r2SCAN meta-GGA gives MoSi2 (space group Pnma, No. 62) a colour CIELAB (L*) of 73, a colour CIELAB (a*) of -1, a colour CIELAB (b*) of -4 and a colour CIELAB (C*) of 4. r2SCAN meta-GGA gives Rh2MnSi (space group P4/mmm, No. 123) a colour CIELAB (L*) of 71, a colour CIELAB (a*) of 1, a colour CIELAB (b*) of 3 and a colour CIELAB (C*) of 3. r²SCAN+U predicts that BaGdCo2O5 (space group P4/mmm, No. 123) has a colour CIELAB (L*) of 43, a colour CIELAB (a*) of 0.00, a colour CIELAB (b*) of -7 and a colour CIELAB (C*) of 7. r2SCAN meta-GGA gives SrCaGa2Sn2 (space group P63/mmc, No. 194) a colour CIELAB (L*) of 80, a colour CIELAB (a*) of 0.00, a colour CIELAB (b*) of 1 and a colour CIELAB (C*) of 1. r2SCAN meta-GGA gives Hf10Ga6C (space group P-31m, No. 162) a colour CIELAB (L*) of 75, a colour CIELAB (a*) of -1, a colour CIELAB (b*) of 6 and a colour CIELAB (C*) of 6. r2SCAN meta-GGA predicts that antiperovskite Fe3SnN has a colour CIELAB (L*) of 78, a colour CIELAB (a*) of -3, a colour CIELAB (b*) of -3 and a colour CIELAB (C*) of 5. r2SCAN meta-GGA gives Ni5IrZn4 (space group P4/mmm, No. 123) a colour CIELAB (L*) of 83, a colour CIELAB (a*) of -2, a colour CIELAB (b*) of 8 and a colour CIELAB (C*) of 8. r2SCAN meta-GGA gives NbPdPt (space group Pmmm, No. 47) a colour CIELAB (L*) of 78, a colour CIELAB (a*) of 1, a colour CIELAB (b*) of 0.00 and a colour CIELAB (C*) of 1. r2SCAN meta-GGA gives NbIrB3 (space group Cmcm) a colour CIELAB (L*) of 77, a colour CIELAB (a*) of 2, a colour CIELAB (b*) of -2 and a colour CIELAB (C*) of 3. r2SCAN meta-GGA gives Sc6MoSb2 (space group P-62m, No. 189) a colour CIELAB (L*) of 74, a colour CIELAB (a*) of 6, a colour CIELAB (b*) of 3 and a colour CIELAB (C*) of 7. r2SCAN meta-GGA predicts that LaScIn2 (space group Fm-3m, No. 225) has a colour CIELAB (L*) of 80, a colour CIELAB (a*) of 4, a colour CIELAB (b*) of -4 and a colour CIELAB (C*) of 5. r2SCAN meta-GGA predicts that Mo2Ga2Al7 (space group C2/m, No. 12) has a colour CIELAB (L*) of 76, a colour CIELAB (a*) of -3, a colour CIELAB (b*) of 0.00 and a colour CIELAB (C*) of 3. r2SCAN meta-GGA gives RhPd2Sb4 (space group C2/m) a colour CIELAB (L*) of 80, a colour CIELAB (a*) of 1, a colour CIELAB (b*) of 1 and a colour CIELAB (C*) of 1. r2SCAN meta-GGA gives Ag2In3Sn4 (space group C2/m, No. 12) a colour CIELAB (L*) of 92, a colour CIELAB (a*) of 0.00, a colour CIELAB (b*) of 1 and a colour CIELAB (C*) of 1. r2SCAN meta-GGA gives Ti3In (space group Pm-3n, No. 223) a colour CIELAB (L*) of 80, a colour CIELAB (a*) of 3, a colour CIELAB (b*) of 6 and a colour CIELAB (C*) of 7. r2SCAN meta-GGA predicts that Y3Mg3Cu2Ag (space group P-62m, No. 189) has a colour CIELAB (L*) of 85, a colour CIELAB (a*) of -2, a colour CIELAB (b*) of 10 and a colour CIELAB (C*) of 10. r2SCAN meta-GGA predicts that Pd5Ag2Zn (space group I4/mmm, No. 139) has a colour CIELAB (L*) of 83, a colour CIELAB (a*) of -1, a colour CIELAB (b*) of 6 and a colour CIELAB (C*) of 6. r2SCAN meta-GGA gives Sc2Ni2Rh4B (space group I4/mmm, No. 139) a colour CIELAB (L*) of 79, a colour CIELAB (a*) of 1, a colour CIELAB (b*) of -1 and a colour CIELAB (C*) of 1. r2SCAN meta-GGA predicts that Ta7V6 (space group R-3m, No. 166) has a colour CIELAB (L*) of 82, a colour CIELAB (a*) of 0.00, a colour CIELAB (b*) of 0.00 and a colour CIELAB (C*) of 1. r²SCAN+rVV10 predicts that NbVSe4 (space group P-6m2, No. 187) has a colour CIELAB (L*) of 65, a colour CIELAB (a*) of 4, a colour CIELAB (b*) of -3 and a colour CIELAB (C*) of 5. r2SCAN meta-GGA predicts that Pd2Zn (space group P-3m1, No. 164) has a colour CIELAB (L*) of 80, a colour CIELAB (a*) of 1, a colour CIELAB (b*) of 1 and a colour CIELAB (C*) of 2. r²SCAN+rVV10 gives BaPdAs (space group P63/mmc, No. 194) a colour CIELAB (L*) of 73, a colour CIELAB (a*) of -4, a colour CIELAB (b*) of 7 and a colour CIELAB (C*) of 8. r2SCAN meta-GGA predicts that La2Pt4AgSn3 (space group P-4m2, No. 115) has a colour CIELAB (L*) of 75, a colour CIELAB (a*) of -1, a colour CIELAB (b*) of 9 and a colour CIELAB (C*) of 9. r2SCAN meta-GGA gives LaPtAu (space group C2/m, No. 12) a colour CIELAB (L*) of 72, a colour CIELAB (a*) of -1, a colour CIELAB (b*) of -2 and a colour CIELAB (C*) of 2. r2SCAN meta-GGA predicts that parkerite-type Rh3Bi2S2 has a colour CIELAB (L*) of 77, a colour CIELAB (a*) of 0.00, a colour CIELAB (b*) of 3 and a colour CIELAB (C*) of 3. r2SCAN meta-GGA predicts that LaIrGa2 (space group P21/m, No. 11) has a colour CIELAB (L*) of 79, a colour CIELAB (a*) of -2, a colour CIELAB (b*) of 6 and a colour CIELAB (C*) of 6. r2SCAN meta-GGA gives Mo2FeGaN (space group P4/mmm) a colour CIELAB (L*) of 81, a colour CIELAB (a*) of -2, a colour CIELAB (b*) of 6 and a colour CIELAB (C*) of 6. r2SCAN meta-GGA predicts that Sc2Pd3Cu2 (space group C2/m, No. 12) has a colour CIELAB (L*) of 74, a colour CIELAB (a*) of 2, a colour CIELAB (b*) of 1 and a colour CIELAB (C*) of 2. r²SCAN+rVV10 predicts that PbSn2Po3 (space group Immm, No. 71) has a colour CIELAB (L*) of 91, a colour CIELAB (a*) of 0.00, a colour CIELAB (b*) of -2 and a colour CIELAB (C*) of 2. r2SCAN meta-GGA predicts that Sr3Ca2Au (space group Immm) has a colour CIELAB (L*) of 86, a colour CIELAB (a*) of 2, a colour CIELAB (b*) of 7 and a colour CIELAB (C*) of 7. r2SCAN meta-GGA predicts that La5Ni5Zn2 (space group C2/m, No. 12) has a colour CIELAB (L*) of 79, a colour CIELAB (a*) of 0.00, a colour CIELAB (b*) of -1 and a colour CIELAB (C*) of 1. r2SCAN meta-GGA predicts that TlCuSn2S4 (space group Cmcm, No. 63) has a colour CIELAB (L*) of 59, a colour CIELAB (a*) of 2, a colour CIELAB (b*) of -9 and a colour CIELAB (C*) of 9.